First-principles data

| Compound | Space group | Functional | Result |
|---|---|---|---|
| Ba2PtSn | Cmcm | r²SCAN | volume of the unit cell 541.9 Å³; number of atoms in the cell 16 |
| Ag3SbSe3Te | #160 | HSE | volume of the unit cell (hexagonal axes) 913.4 Å³; number of formula units Z 3; volume per atom 38.06 Å³ |
| fluorite-type strontium chloride | #225 | PW91 | volume of the unit cell (Z = 4) 348.4 Å³ |
| Ga2AlLa3Ba3Si3 | #5 | HSE | volume of the unit cell 732.3 Å³; number of formula units Z 2; volume per atom 30.51 Å³ |
| Ge4SSe6Te | #156 | rVV10 | volume of the unit cell 287.7 Å³; number of formula units Z 1 |
| ZrHf2S6 | #148 | DFT-LDA | volume of the unit cell (hexagonal axes) 558.2 Å³; number of atoms in the cell 27; volume per atom 20.67 Å³ |
| NaTiS4 | C2/c | r2SCAN+rVV10 | volume of the unit cell 1097 Å³; number of formula units Z 8; volume per atom 22.86 Å³ |
| CoFe2Mn | #139 | r²SCAN | volume of the unit cell 93.92 Å³; number of atoms in the cell 8 |
| Cs2BaSn2Te4 | C2/m | MS1 | volume of the unit cell 790.6 Å³; number of formula units Z 2 |
| Li4TeO5 | #87 | r2SCANh | volume of the unit cell 181.4 Å³; number of atoms in the cell 20; volume per atom 9.070 Å³ |
| Si3CGe2 | #119 | DFT-LDA | volume of the unit cell (Z = 2) 197.8 Å³ |
| In2W2C | #194 | PET-OMat-S (machine-learned potential) | volume of the unit cell (Z = 2) 169.2 Å³; volume per atom 16.92 Å³ |